DFT results

Lu2WO6 in P2/c, Cl on O's site, site 4g at 0.35 0.03 0.07 by r2SCAN with HSE06 band edges (remark: further charges may be stable) -> transition level above valence band (+1/0) 3.85 eV
non-crystalline aluminum lithium silicon oxide (Al$_{0.59}$Li$_{0.34}$Si$_{0.07}$O$_{1.195}$) by r2SCAN+rVV10 (remark: a learned potential made the glass) -> electronic dielectric constant 2.59, static dielectric constant 7.80
Al$_{6}$CuRh in Fm$\bar{3}$m by GGA-PBEsol -> lowest optical phonon at the zone centre (negative if imaginary) 77.17 cm⁻¹
wurtz-kesterite Ag$_{2}$S$_{4}$SiZn, conduction electrons by HSE06 with spin–orbit coupling -> highest power factor over relaxation time (300 K) 2.0 ×10¹⁰ W/(m K² s), highest power factor over relaxation time (600 K) 5.4 ×10¹⁰ W/(m K² s), highest power factor over relaxation time (900 K) 9.5 ×10¹⁰ W/(m K² s)
CsPuS$_{4}$V in P2$_{1}$/m by r2SCAN+rVV10 -> energy of formation -1.57 eV per atom
amorphous Sn29In28Zr25Ga18 oxide by r2SCAN+rVV10 (remark: a learned potential made the glass) -> density 6.15 g/cm³
O$_{6}$PtSrTe in P312, evaluated at temperature T = 600 K by r²SCAN -> cubic forces at classical thermal displacements percent of harmonic 19, four phonon percent of heat carrying phonons scattering 9, tunnelling percent of conductivity 5
BaPdP in P213, B substituting for P, 1 in 16 by r²SCAN -> density of states within about 0.4 eV of the Fermi level 0.407 states/eV per atom
CrO$_{72}$W$_{5}$Y$_{36}$ in P$\bar{1}$ by r²SCAN -> volume 13.4 Å³ per atom
AsNdORu in P4/nmm by r²SCAN -> unscreened plasma energy of free electrons 2.68 eV, least unscreened plasma energy over polarisations 0.34 eV, lowest plasmon 16.15 eV, sunlight absorbed by an opaque piece 61 %, daylight through a 10 nm film 27 %, width of hyperbolic range 0.30 eV
Fe$_{3}$Mn$_{2}$Pt in Cmmm, in the unit cell of Fe$_{3}$PtPd$_{2}$ by MACE-MPA-0 (machine-learned potential) -> lowest optical phonon at the zone centre (negative if imaginary) 102.5 cm⁻¹
Fe$_{5}$Rh in P4/mmm by r²SCAN -> colour CIELAB (L*) 79, colour CIELAB (a*) 0.00, colour CIELAB (b*) 1, colour CIELAB (C*) 1